First-principles data

Formula	Space group	Theory	Remark	Result
Cu3 Te2	P4/nmm	DFT-r2SCAN	-	volume of the unit cell 200.8 Å³; number of atoms in the cell 10
Na1 O5 Ta1 V1	C2/c	r2SCAN+U	-	volume of the unit cell (Z = 4) 419.2 Å³
Cu3 Ge1 S4	I4̄2m	DFT-HSE06	-	volume of the unit cell (16 atoms) 292.3 Å³
L12 Ni₃In	-	OFR2	-	volume of the unit cell (Z = 1) 50.02 Å³
EuAl	Pmmn	DFT-r2SCAN	-	volume of the unit cell (20 atoms) 539.0 Å³
Mo3TaSe6Te2	P2/m	rVV10	-	volume of the unit cell (Z = 1) 276.4 Å³; volume per atom 23.03 Å³
Ge2 S1 Se1	P2₁/m	DFT (LDA)	-	volume of the unit cell 163.1 Å³; number of formula units Z 2
Mg2 O8 Ta2 V1	C2/c	PBE+U	-	volume of the unit cell 606.3 Å³; number of formula units Z 4
As2 La3 S1	Immm	SevenNet-0 (machine-learned potential)	-	volume of the unit cell 337.3 Å³; number of formula units Z 2
O6 Sn1 Sr2 Ti1	P4/mmm	SevenNet-l3i5 (machine-learned potential)	-	volume of the unit cell 130.7 Å³; number of atoms in the cell 10; volume per atom 13.07 Å³
FeBiO4	I41/a	DFT-HSE06	doubtful	volume of the unit cell (24 atoms) 274.0 Å³; volume per atom 11.42 Å³
Ce7 O24 Pa2 Pt2 Y2	Immm	DFT-r2SCAN	-	volume of the unit cell (74 atoms) 972.4 Å³
Mg1 Mn2 O8 P2	P1	r2SCAN+U	-	volume of the unit cell 164.7 Å³; number of formula units Z 1
Mn1 O4 Ru1	I4₁/a	r2SCAN+U	-	volume of the unit cell 477.6 Å³; number of formula units Z 8
Al2 Ga3 N2 Sb3	Imm2	DFT-PBEsol	-	volume of the unit cell (20 atoms) 401.1 Å³
half-Heusler YPdBi	F-43m	DFT-PBE	-	volume of the unit cell (12 atoms) 304.8 Å³
Br2 I2 Sn1	C2/c	rev-vdW-DF2	-	volume of the unit cell 804.8 Å³; number of atoms in the cell 20; volume per atom 40.24 Å³
Al2SSe2	I41md	DFT-r2SCAN	-	volume of the unit cell 545.9 Å³; number of atoms in the cell 20; volume per atom 27.30 Å³
Ge1 Ni1 Ru3 Si2 Zr2	Amm2	DFT-r2SCAN	-	volume of the unit cell (18 atoms) 271.9 Å³; volume per atom 15.11 Å³
Mn1 Se1 Te1	P3m1	rVV10	-	volume of the unit cell 71.58 Å³; number of formula units Z 1; volume per atom 23.86 Å³
CoPdNi	Imm2	EAM (force field)	-	volume of the unit cell (Z = 2) 75.00 Å³
Ti2Zn2In	P4/m	DFT-r2SCAN	-	volume of the unit cell 166.7 Å³; number of formula units Z 2
F6 Pd1 Sn1	R3̄m	DFT (LDA)	-	volume of the unit cell (hexagonal axes, Z = 3) 289.5 Å³; volume per atom 12.06 Å³
Ba1 S2	P6₃/mmc	HSE06+D3	-	volume of the unit cell 196.2 Å³; number of formula units Z 2